Calculated properties

MS0 predicts that TaW2MoSi8 in Cmmm has a DOS within ~0.4 eV of E_F of 0.198 states/eV per atom.
r²SCAN predicts that a neutral Ti-on-Mg antisite (site 2 of 3) in Mg3TiRh4 in P4/mmm (32-atom cell) has a DOS within ~0.4 eV of E_F of 0.337 states/eV per atom.
HSE06 gives substitutional vanadium on the Ta site (site 1 of 4) in Ta5Mo3 in I4mm (substitution level 1/20) a DOS within ~0.4 eV of E_F of 0.739 states/eV per atom.
HSE06 gives substitutional Y on the Sr site (YSr) in ordered SrPd2In1.5Ga0.5 in P-4m2 (substitution level 1/8) a DOS within ~0.4 eV of E_F of 0.399 states/eV per atom.
PBEsol predicts that substitutional Hg on the Ag site (HgAg) (3-fold site) in Ca2RuAg3O6 in C2/m (substitution level 1/9) (remark: not the ground state) has a DOS within ~0.4 eV of E_F of 0.225 states/eV per atom, an electron spin polarization in an energy window around E_F of 0.01 %, a net spin magnetization integrated over the cell of 7.986 μB and a largest on-site spin moment of 1.541 μB.
SOGGA predicts that a neutral La-on-Ca antisite (LaCa) in Ca2LaSe3 in P-3m1 (24-atom supercell) has a DOS within ~0.4 eV of E_F of 0.314 states/eV per atom.
LDA+SOC gives substitutional Hg on the Al site (HgAl) (8-fold site) in MnIr2Al3 in P4/mmm (substitution level 1/12) a DOS within ~0.4 eV of E_F of 0.449 states/eV per atom, a net spin magnetization integrated over the cell of 8.35 μB, a largest on-site spin moment of 2.084 μB and a maximum magnitude of the site-projected orbital moment of 0.057 μB.
PBEsol gives Nb2PN in P63/mmc a DOS within ~0.4 eV of E_F of 0.548 states/eV per atom.
SG4 predicts that Au3InSb2 in I4/mmm has a DOS within ~0.4 eV of E_F of 0.428 states/eV per atom.
rev-vdW-DF2 gives a neutral W monovacancy (VW) (10-fold site) in W2B3 in Imm2 (25-atom supercell) a DOS within ~0.4 eV of E_F of 0.243 states/eV per atom.
HSE06 predicts that a neutral Pt monovacancy (VPt) in Co3Pt in I4/mmm (32-atom supercell) (remark: doubtful: the cells may be in different spin or electronic states, so their differences needn't come from the stated change) has a DOS within ~0.4 eV of E_F of 0.267 states/eV per atom, an electron spin polarization in an energy window around E_F of -29.01 %, a net spin magnetization integrated over the cell of 52.08 μB and a largest on-site spin moment of 2.278 μB.
PBEsol predicts that TiMnAl2 in P4/mmm has a DOS within ~0.4 eV of E_F of 0.747 states/eV per atom, an electron spin polarization in an energy window around E_F of -19.65 % and a largest on-site spin moment of 2.284 μB.